Calculated properties

* Pt(111)/wolframite-type InTaO4(010): r2SCAN+rVV10 spacing 2.08 Å
* Au(111)/matlockite-type LaOCl(001): r2SCAN+rVV10 spacing 3.15 Å
* Pd(001)/zircon-type ScPO4(100): r2SCAN+rVV10 spacing 1.97 Å
* Cu(001)/rock salt-type MgO(110): r2SCAN+rVV10 spacing 2.16 Å
* Cu(001) on Ga2O3(100) (β-gallia structure): r2SCAN+rVV10 spacing 2.23 Å
* Ag(111)/berlinite-type AlPO4(10−12): r2SCAN+rVV10 spacing 2.64 Å
* CuAu(101)/ilmenite-type ZnTiO3(0001): r2SCAN+rVV10 spacing 1.91 Å
* Pd(111) on V2O5(001) (shcherbinaite structure): r2SCAN+rVV10 spacing 1.93 Å
* CuZn(110)/K2NiF4-type Sr2TiO4(001): r2SCAN+rVV10 spacing 2.81 Å
* Ag(111)/orthorhombic perovskite-type SrHfO3(001): r2SCAN+rVV10 spacing 2.15 Å
* Ni(111)/scheelite-type BaWO4(001): r2SCAN+rVV10 spacing 2.13 Å
* Pd(111)/wurtzite-type AlN(11−20): r2SCAN+rVV10 spacing 2.00 Å
* Ru(0001)/Ca-terminated orthorhombic perovskite-type CaZrO3(010): r2SCAN+rVV10 spacing 2.31 Å
* K(110)/ZrO2(101) (tetragonal zirconia type): r2SCAN+rVV10 spacing 2.33 Å
* Rh(001)/ZrO2(210) (polar orthorhombic hafnia type): r2SCAN+rVV10 spacing 1.64 Å
* Os(0001) on YVO4(110) (zircon structure): r2SCAN+rVV10 spacing 1.79 Å
* CuPd(110)/MnP-type PtSi(210): r2SCAN+rVV10 spacing 1.52 Å
* In(101) on YPO4(100) (zircon structure): r2SCAN+rVV10 spacing 2.42 Å
* Ir(111)/wurtzite-type AlN(10−10): r2SCAN+rVV10 spacing 2.18 Å
* Pt(111) on TiO2(110) (rutile structure): r2SCAN+rVV10 spacing 1.99 Å
* Ni(001)/Li-terminated γ-LiAlO2-type LiAlO2(101): r2SCAN+rVV10 spacing 1.59 Å
* Ir(111)/β-YF3-type YF3(001): r2SCAN+rVV10 spacing 2.23 Å
* Sb(0001) on Ta2O5(111) (B-type pentoxide structure): r2SCAN+rVV10 spacing 2.45 Å
* TiN(001)/fluorite-type CaF2(110): r2SCAN+rVV10 spacing 2.12 Å